DFT results

## stibiocolumbite (NbO4Sb)
hybrid DFT (HSE06) results
calculated E_gap: 3.66 eV
observed: band gap = 3.12 eV (powder)

## AmB3O10Yb4 (space group Cm)
hybrid DFT (HSE06) results
calculated E_gap: 0.00 eV

## BaIrNiZn (space group R3m)
BEEF-vdW results
calculated E_gap: 0.00 eV

## LaRhSe (space group P3m1)
hybrid DFT (HSE06) results
calculated E_gap: 0.00 eV